Calculated properties

At the r²SCAN level, NdPtIn [P-62m] shows a theoretical density of 10.91 g/cm³, an energy relative to the most stable decomposition products of -68 meV per atom and a DOS at the Fermi level of 0.78 per eV per atom. At the r²SCAN level, MgTe [P3m1, trigonal] shows a theoretical density of 3.731 g/cm³, a mean nearest-neighbour distance of 2.799 Å, an a-axis length of 4.576 Å, a unit-cell parameter c of 22.37 Å and a mean Te-site bond distance (CN = 4) of 2.800 Å. As measured, MgTe (hexagonal, P63mc) has a density of 3.86 g/cm³. At the r2SCAN+rVV10 level, a-Ge27Sb22Te51 (remark: a learned potential made the glass) shows a density (d) of 5.696 g/cm³, an E-modulus of 25.104 GPa, a mean coordination number of 2.900, an avg. bond length of 2.792 Å and a formation energy of 0.048 eV atom⁻¹. At the r²SCAN level, Hf2N [P42/mnm] shows a theoretical density of 13.37 g/cm³, an energy relative to the most stable decomposition products of 13 meV per atom, an atomization energy per atom of 7.19 eV atom⁻¹ and a DOS at the Fermi level of 0.40 per eV per atom. According to r²SCAN, Ni4AgSn2Sb [I4/mmm, tetragonal] has a theoretical density of 8.496 g/cm³, a mean nearest-neighbour distance of 2.564 Å, an a-axis length of 5.133 Å, a unit-cell parameter c of 10.41 Å and a mean Ag-site bond distance (CN = 6) of 2.593 Å. According to r²SCAN, Li3Y13O10N6 [P4/mmm, tetragonal] has a theoretical density of 5.44 g/cm³, an energy relative to the most stable decomposition products of 64 meV per atom, an atomization energy per atom of 6.31 eV atom⁻¹ and a DOS at the Fermi level of 0.15 per eV per atom. According to r2SCAN+rVV10, Be5ZnAs2Se3 [C2221, orthorhombic] has a theoretical density of 4.46 g/cm³, an energy relative to the most stable decomposition products of 33 meV per atom and an atomization energy per atom of 3.78 eV atom⁻¹. At the OFR2 level, TiNi6Si [P4/mmm, tetragonal] shows a theoretical density of 8.21 g/cm³ and a DOS at the Fermi level of 0.32 per eV per atom.